Within MACE-MPA-0 (machine-learned potential), monoclinic Al-Rh compound AlRh (#12) is found to have a unit cell volume of 111.5 Å³ and a number of atoms in the cell of 8.
Within vdW-DF2, tetragonal Au₂AlBO₄ (#82) is found to have a unit cell volume (16 atoms) of 195.3 Å³.
Within r2SCAN, rhombohedral samarium bismuth oxide (Sm₃BiO₆) (#148) is found to have a unit cell volume (hexagonal axes, Z = 6) of 994.2 Å³.
Within r2SCAN, cubic manganese rhodium phosphide (MnRhP) (#216) is found to have a unit cell volume (12 atoms) of 182.8 Å³.
Within PBEsol, rhombohedral Al₈C₃N₄ (#166) is found to have a unit cell volume (hexagonal axes, Z = 3) of 496.9 Å³.
YMn2B6 (Immm) was studied in r2SCAN, where its unit cell volume (Z = 2) equals 164.3 Å³.
triclinic mercury gallium bromide (HgGaBr₄) (#2) was studied in rVV10, where its unit cell volume (Z = 2) equals 375.1 Å³ and its volume per atom equals 31.25 Å³.
orthorhombic magnesium zinc tin oxide (MgZnSnO₄) (#74) was studied in MACE-MPA-0+D3(BJ) (machine-learned potential), where its unit cell volume equals 327.5 Å³ and its number of formula units Z equals 4.
Within PBEsol, BiSb (R3m) is found to have a unit cell volume (hexagonal axes, 6 atoms) of 194.2 Å³ and a volume per atom of 32.36 Å³.
cubic RhSi (#198) was studied in r2SCAN, where its unit cell volume (8 atoms) equals 102.6 Å³ and its volume per atom equals 12.83 Å³.
orthorhombic TaSiC₂ (#25) was studied in MACE-MPA-0 (machine-learned potential), where its unit cell volume (4 atoms) equals 45.74 Å³ and its volume per atom equals 11.44 Å³.
Within PET-OMat-S+D3(BJ) (machine-learned potential), W2S3Se (Cm) is found to have a unit cell volume of 218.2 Å³ and a number of formula units Z of 2.
Within PBE, monoclinic ordered Zr₀.₂₅Ti₀.₇₅Si (#9) is found to have a unit cell volume (32 atoms) of 501.6 Å³.
Within r2SCAN, trigonal Na₂GeTeO₆ (#163) is found to have a unit cell volume of 239.2 Å³, a number of atoms in the cell of 20 and a volume per atom of 11.96 Å³.
Within MACE-MPA-0 (machine-learned potential), HfTa2CN2 (P-3m1) is found to have a unit cell volume (6 atoms) of 67.23 Å³.
tetragonal copper zinc oxide (Cu₁₈Zn₂O₁₅) (#82) was studied in r²SCAN+rVV10, where its unit cell volume (Z = 4) equals 1656 Å³.